First-principles data

tetragonal HfCrIr<sub>2</sub> (P4/mmm) by r2SCAN meta-GGA => optical absorption per unit volume of a small spherical particle in water between 400 and 700 nm 10 μm²/μm³, optical absorption per unit volume of a small spherical particle in water between 700 and 1350 nm 4.5 μm²/μm³
tetragonal HfMnAu<sub>4</sub> (P4/mmm) by DFT (PBEsol) => formation energy from the elements -0.32 eV/atom
rhombohedral Rb<sub>3</sub>K<sub>3</sub>HgBr<sub>8</sub> (R-3m) by r²SCAN+rVV10 => in-plane (ab) electron effective mass 0.75 m0, electron effective mass along c 0.82 m0
AlGeTe3 (P-31m), holes by HSE06 + SOC => maximum PF/τ at 300 K 17 ×10¹⁰ W/(m K² s), maximum PF/τ at 600 K 40 ×10¹⁰ W/(m K² s), maximum PF/τ at 900 K 60 ×10¹⁰ W/(m K² s)
tetragonal Pt<sub>8</sub>Ge (I4/mmm) by r2SCAN meta-GGA => Pt 5d partial density of states at the Fermi level per eV per Pt atom 1.14, Ge 4s partial density of states at the Fermi level per eV per Ge atom 0.25, Ge 4p partial density of states at the Fermi level per eV per Ge atom 0.12
monoclinic BaGaNbO<sub>5</sub> (C2/c) by r2SCAN meta-GGA => splitting of the top two valence bands 0.07 eV
orthorhombic Ba<sub>3</sub>SrSn<sub>2</sub> (Ibam), calculated at 300 K by r2SCAN meta-GGA => percentage ratio of third-order to harmonic forces under classical thermal sampling 20, four-phonon percentage of the total scattering rate of heat-carrying phonons 18, percentage of lattice thermal conductivity from wave-like tunnelling 17
monoclinic Ag<sub>2</sub>ZnSiO<sub>4</sub> (Pc), element: Ag by r²SCAN, harmonic => min. optical phonon freq. at Γ (DFT-r2SCAN, neg. if imag.) 40 cm^-1, highest zone-centre mode frequency from r²SCAN, neglecting LO–TO splitting 930 cm^-1, lowest wavenumber of the cell-doubling phonons calculated with r2SCAN (negative if imaginary) 30 cm^-1, phonon ω<sub>min</sub> (r2SCAN, negative if imaginary, else 0) 0 cm^-1, r²SCAN maximum phonon frequency ω<sub>max</sub> 956 cm^-1, mean phonon wavenumber at the r²SCAN level 345 cm^-1
rhombohedral Co<sub>2</sub>Sn<sub>3</sub>Te<sub>3</sub> (R-3), (01-12) surface, Te-terminated, with Sn<sub>3</sub>Te<sub>2</sub> beneath by r2SCAN meta-GGA => work function φ 4.54 eV
hexagonal perovskite Ba<sub>5</sub>Nb<sub>4</sub>O<sub>15</sub>, (10-10) surface, terminated by a half layer of O, with Ba<sub>2</sub>NbO<sub>2</sub> beneath by r2SCAN meta-GGA => specific surface energy 0.95 J m⁻²
trigonal SrPb<sub>2</sub>N<sub>2</sub> (P-3m1) by PET-MAD-S 1.6 (machine-learned potential) => bulk modulus B<sub>0</sub> 31 GPa
orthorhombic MgCuAl<sub>2</sub> (Cmcm) by r2SCAN meta-GGA => root mean square displacement (RMSD) of Al along the crystallographic a axis at 298 K 0.087 Å, rms displacement of Al along the b axis at 298 K 0.089 Å, 298 K rms displacement ⟨u_c²⟩^(1/2) of aluminum atoms 0.079 Å